Ni9Ge2S2 [I-4m2] by r2SCAN → single-crystal elastic constant C11 264 GPa, single-crystal elastic constant C12 131 GPa, single-crystal elastic constant C13 138 GPa, single-crystal elastic constant C33 248 GPa, single-crystal elastic constant C44 77.5 GPa, single-crystal elastic constant C66 76.4 GPa
Cs5HBr4 [C2/m] by SevenNet-l3i5 (machine-learned potential) → Debye temperature from elastic constants 124.5 K
CaCo3V4O12 [P1] by r2SCAN+U → mean Bader charge on calcium atoms 1.61 e, mean Bader charge on cobalt atoms 1.42 e, mean Bader charge on vanadium atoms 2.21 e, mean Bader charge on oxygen atoms -1.22 e
C13H11BrN2O3S [P21] by r2SCAN+rVV10 → average QTAIM atomic volume of C 10.0 Å^3, average QTAIM atomic volume of H 5.4 Å^3, average QTAIM atomic volume of O 17.4 Å^3, average QTAIM atomic volume of N 15.1 Å^3, average QTAIM atomic volume of S 5.6 Å^3, average QTAIM atomic volume of Br 36.4 Å^3
MgMnF4 [Cm] by r2SCAN+U → valence-band hole effective mass at an angle of 9° to c 12 m₀, hole effective mass along [010] 28 m₀, effective mass of holes at 9° to the bc-plane normal 40 m₀
RbLiWO4 [I-4] by r2SCAN+D3(BJ)-ATM → lowest zone-center optical phonon frequency (negative if imaginary) 78.10 cm⁻¹, relative permittivity εr (electronic contribution, averaged over directions) 2.484, directionally averaged long-wavelength refractive index 1.576, Δn (ne − no) 0.008
MnIr3 [P4/mmm], +2.25% biaxial strain in the (110) plane by PBEsol (remark: not the ground state) → a-axis lattice constant 3.795 angstrom, c lattice constant 3.861 angstrom, mass density 18.87 g/cm³, average nearest-neighbour interatomic distance 2.639 angstrom, shortest bond length from Mn to its first coordination sphere 2.639 angstrom, d_max from Mn to its first coordination shell 2.726 angstrom
Ca2PtSnO6 [P2_1/c] by r2SCAN + SOC → intrinsic σ/τ along the most conductive axis at 900 K 0.00091 ×10¹⁸ per Ω m s, relaxation-time-normalized conductivity at 900 K (undoped, second-highest principal value) 0.00073 ×10¹⁸ per Ω m s, undoped electrical conductivity over relaxation time along the third principal axis at 900 K 0.00069 ×10¹⁸ per Ω m s
Hf5ZrSe8 [P1] by r2SCAN → volume 22.0 Å³/atom
L12 TiPd3, (221) surface plane by r2SCAN → work function 4.47 eV
Na14Mg2Te9 [P-3], magnesium monovacancy by r2SCAN+rVV10 with HSE06 band edges (remark: further charges may be stable) → emission linewidth at 300 K for electron capture by the -1 charge state 0.39 eV
amorphous WO3, interstitial Ag by HSE06 (remark: this method failed its lab check; a learned potential made the glass; the carrier often lies away from the defect) → σ[ε(+1/0)] over sites, level referenced to the VBM 0.18 eV, σ[ε(0/-1)] over sites, level referenced to the VBM 0.13 eV
zinc-blende BeS [F-43m] by r2SCAN+rVV10 → interband spacing to the next-higher band at the electron band edge 1.80 eV, minimum energy spacing between the highest and second-highest valence bands near the band edge 0.00 eV, smallest principal effective mass of holes 0.67 m₀, highest hole effective mass in any crystal direction 0.67 m₀, abs(Ev↑ − Ev↓) 0.00 eV, energy separation between the highest and second-highest valence bands at the VBM k-point 0.00 eV
orthorhombic bixbyite manganese(III) oxide by RPBE → computed bandgap 0.18 eV [experiment: Mn2O3 (ζ, perovskite, P-1): band gap = 0.45 eV (direct)]
BaMn2O8 [P-3m1] by HLE17 → computed lowest direct bandgap 1.783 eV
Li2B6O9F2 [Cc], oxygen antisite on the fluorine site, Wyckoff position 4a (0.27, 0.36, 0.15) by HSE06 → (0/1-) level relative to the valence band maximum 2.28 eV, (0/1-) level's depth below the conduction band minimum 5.83 eV